DFT results

1. BaRuRhGe2 (I-4m2): DFT (r2SCAN) magnetic moment 0.0 μB/atom
2. NiGeO₃ (No. 148): DFT (r2SCAN) magnetic moment 0.0 μB/atom
3. OsP₆O₁₂ (No. 148): rev-vdW-DF2 magnetic moment 0.1 μB/atom
4. SrRuO3 (I4/mcm), at 3 GPa: BEEF-vdW magnetic moment 0.4 μB/atom [experiment: SrRuO3 (GdFeO3-type orthorhombic perovskite, Pnma) at ambient pressure: saturation moment per atom = 0.32 μB (approximate)]
5. FeP4O11 (P-1): r2SCAN+U magnetic moment 0.0 μB/atom
6. Ca2Mn2N3 (C2/m): DFT (r2SCAN) magnetic moment 0.0 μB/atom
7. MoZnGa₂ (No. 139): OFR2 magnetic moment 0.0 μB/atom
8. AgMnF₄ (No. 14): r2SCAN+U magnetic moment 0.7 μB/atom
9. L21 ScPd₂Al: DFT (r2SCAN) magnetic moment 0.0 μB/atom
10. Ru₄Ir₅ (No. 139): DFT (r2SCAN) magnetic moment 0.0 μB/atom
11. Sc₆In₂N₅ (No. 194): r2SCAN+rVV10 magnetic moment 0.0 μB/atom
12. Ge₃TeSe₂ (No. 156): HSE06+D3 magnetic moment 0.0 μB/atom
13. Cr₂GeVS₆ (No. 146): DFT (r2SCAN) magnetic moment 0.0 μB/atom
14. LiCoBr₃ (No. 40): r2SCAN+U+rVV10 magnetic moment 0.0 μB/atom
15. Cd₂SiS₄ (No. 121): r2SCAN+rVV10 magnetic moment 0.0 μB/atom
16. K₄UO₂(PO₄)₂ (No. 137): DFT (r2SCAN) magnetic moment 0.0 μB/atom
17. NaTlNiF₆ (No. 163): r2SCAN+U magnetic moment 0.2 μB/atom
18. ThNi2 (P6/mmm): DFT (r2SCAN) magnetic moment 0.0 μB/atom
19. Co₃IrN (No. 221): r2SCAN-L magnetic moment 1.1 μB/atom
20. ordered Ga₁.₅Al₀.₅O₃ (No. 2): DFT (r2SCAN) magnetic moment 0.0 μB/atom
21. RbPaPuO₆ (No. 74): DFT (r2SCAN) magnetic moment 0.0 μB/atom
22. ErAuZn4 (F-43m): DFT (r2SCAN) magnetic moment 0.5 μB/atom
23. Ti2SiO6 (P-1): r2SCAN+rVV10 magnetic moment 0.0 μB/atom
24. NaVS2F2 (P21/m): DFT (r2SCAN) magnetic moment 0.0 μB/atom